{"formula": "3R-indium monoselenide", "xc": "vdW-DF-cx", "volume of the conventional unit cell (hexagonal axes) [Å³]": 349.4, "number of atoms in the cell": 12}
{"formula": "CsFe2O4", "sg": "C2, no. 5", "xc": "r2SCAN+U", "conventional cell volume (28 atoms) [Å³]": 540.7, "volume per atom [Å³]": 19.31}
{"formula": "Mg6SSe5", "sg": "P3m1", "xc": "PBE", "unit cell volume (12 atoms) [Å³]": 314.7}
{"formula": "TaVCN", "sg": "Cm, no. 8", "xc": "PET-MAD-S 1.6 (machine-learned potential)", "cell volume [Å³]": 80.74, "number of atoms in the cell": 8, "volume per atom [Å³]": 10.09}
{"formula": "GdSeF", "sg": "P4/nmm, no. 129", "xc": "r²SCAN", "unit-cell volume [Å³]": 109.9, "number of atoms in the cell": 6, "volume per atom [Å³]": 18.31}
{"formula": "Sc2MgNi2", "sg": "Immm, no. 71", "xc": "r²SCAN", "volume of the conventional unit cell (10 atoms) [Å³]": 169.4, "volume per atom [Å³]": 16.94}
{"formula": "BaPbTe2", "sg": "R-3m, no. 166", "xc": "r2SCAN+rVV10", "conventional cell volume (hexagonal axes, Z = 3) [Å³]": 463.8}
{"formula": "CuTeSe", "sg": "P2_13, no. 198", "xc": "r2SCAN+rVV10", "cell volume [Å³]": 257.6, "number of formula units Z": 4, "volume per atom [Å³]": 21.47}
{"formula": "AgCr4NiSe8", "sg": "F-43m, no. 216", "xc": "PET-OMat-S (machine-learned potential)", "unit cell volume [Å³]": 1158, "number of formula units Z": 4}
{"formula": "FeAsP", "sg": "P2/m", "xc": "PET-OMat-S (machine-learned potential)", "volume of the unit cell [Å³]": 83.95, "number of atoms in the cell": 6}
{"formula": "AgPtSe2", "sg": "P21/m", "xc": "r2SCAN+rVV10", "unit cell volume (Z = 20) [Å³]": 1606, "volume per atom [Å³]": 20.08}
{"formula": "Zr2TiC3", "sg": "I4/mmm, no. 139", "xc": "PBE", "volume of the unit cell (Z = 2) [Å³]": 146.5}
{"formula": "GaAlN2", "sg": "P3m1", "xc": "PET-OMat-S (machine-learned potential)", "conventional cell volume [Å³]": 44.75, "number of atoms in the cell": 4}
{"formula": "Pd4SiGe3", "sg": "Pmm2, no. 25", "xc": "r²SCAN", "unit cell volume [Å³]": 159.2, "number of formula units Z": 1}
{"formula": "CoAlO3", "sg": "R-3, no. 148", "xc": "PBEsol", "volume of the conventional unit cell (hexagonal axes, 30 atoms) [Å³]": 255.0}
{"formula": "Y3ZrPt12", "sg": "P4/mmm, no. 123", "xc": "r²SCAN", "volume of the unit cell (Z = 1) [Å³]": 271.0}